compound	symmetry	case	method	result	experiment
monoclinic NbVO3F3	C2, monoclinic	-	r2SCAN+rVV10	mass density 2.96 g cm⁻³; atomisation energy per atom 5.79 eV/atom	-
orthorhombic YMgIr4B4	F222, orthorhombic	no spin	r2SCAN	mass density 10.81 g cm⁻³; atomisation energy per atom 6.58 eV/atom; electronic density of states at the Fermi level N(EF) 0.305 per eV per atom	-
cubic MnO	Fm-3m, cubic	-	r2SCAN+U	mass density 5.35 g cm⁻³	MnO (rocksalt, Fm-3m): density 5.45 g/cm³
Ti2Cu	I4/mcm	-	PBE	mass density 5.64 g cm⁻³; atomisation energy per atom 4.71 eV/atom; electronic density of states at the Fermi level N(EF) 1.68 per eV per atom	-
orthorhombic Ba2CaCu2AuO7	Pmmm, orthorhombic	-	r2SCAN+rVV10	mass density 7.08 g cm⁻³; ΔE vs. competing phases 45 meV atom⁻¹; atomisation energy per atom 4.77 eV/atom; electronic density of states at the Fermi level N(EF) 0.23 per eV per atom	-
cubic K2UZrO6	Fm-3m, cubic	-	PBEsol	mass density 5.74 g cm⁻³	-
rhombohedral Cd4Fe16V3O32	R3m, rhombohedral	-	r2SCAN+U	mass density 5.26 g cm⁻³	-
orthorhombic ordered CrSBr0.5Cl0.5	Pmm2, orthorhombic	-	r2SCAN+rVV10	mass density 3.72 g cm⁻³; ΔE vs. competing phases 2 meV atom⁻¹; atomisation energy per atom 3.92 eV/atom	-
monoclinic Li2Mn3GaO8	C2/m, monoclinic	-	r2SCAN+U	mass density 4.47 g cm⁻³	-
orthorhombic Cs3ZnCl5	P2221, orthorhombic	-	r2SCAN+rVV10	mass density 3.76 g cm⁻³; ΔE vs. competing phases 71 meV atom⁻¹; atomisation energy per atom 3.22 eV/atom	-
LiLuSi2N4	P21	-	r2SCAN	mass density 5.52 g cm⁻³; atomisation energy per atom 5.70 eV/atom	-
tetragonal CaFeNiAs2	I-4m2, tetragonal	-	r2SCAN	mass density 5.82 g cm⁻³; ΔE vs. competing phases 8 meV atom⁻¹; atomisation energy per atom 4.07 eV/atom; electronic density of states at the Fermi level N(EF) 0.39 per eV per atom	-